Simulation summary

Calculations on tetragonal MgCoGe [P4/nmm, #129] with r²SCAN yield a cell volume of 90.96 Å³ and a number of atoms in the cell of 6.